DFT results

| Crystal | Symmetry | Functional | Result |
|---|---|---|---|
| monoclinic Y6CP2S3 | C2/m, monoclinic | SG4 | unit-cell volume (24 atoms) 486.0 Å³; volume per atom 20.25 Å³ |
| L12 AlCu3 | Pm-3m | PET-OMat-S (machine-learned potential) | volume of the conventional unit cell 49.66 Å³; number of atoms in the cell 4; volume per atom 12.41 Å³ |
| Al | Fm-3m | SCAN | volume of the unit cell 64.29 Å³; number of atoms in the cell 4 |
| rhombohedral K2NiRh3F12 | R-3m, rhombohedral | r2SCAN+U | unit cell volume (hexagonal axes, Z = 3) 847.3 Å³ |
| trigonal Ba2SeH2 | P-3m1, trigonal | mBEEF | volume of the conventional unit cell 140.7 Å³; number of atoms in the cell 5; volume per atom 28.14 Å³ |
| tetragonal MgHfRh4Zn2 | P4/mmm, tetragonal | PET-MAD-S 1.6 (machine-learned potential) | unit cell volume (Z = 1) 115.9 Å³ |
| orthorhombic SrAg2GaAl | Imm2, orthorhombic | r2SCAN+D3(BJ) | cell volume (Z = 2) 216.6 Å³ |
| hexagonal Th2ZrB6C3 | P6/mmm, hexagonal | r2SCAN meta-GGA | volume of the unit cell (Z = 1) 136.9 Å³ |
| orthorhombic AgCu2MnSe4 | Fmm2, orthorhombic | GGA-PBEsol | cell volume (32 atoms) 673.8 Å³; volume per atom 21.06 Å³ |
| trigonal Ba2SrBeO4 | P-3c1, trigonal | r2SCAN+rVV10 | volume of the unit cell 784.8 Å³; number of atoms in the cell 48 |
| monoclinic CsCdSbP2 | C2/m, monoclinic | PET-MAD-S 1.6 (machine-learned potential) | unit cell volume (Z = 4) 615.2 Å³ |
| tetragonal FeIr2Rh | I-4m2, tetragonal | PET-OMat-S (machine-learned potential) | volume of the unit cell 107.2 Å³; number of atoms in the cell 8 |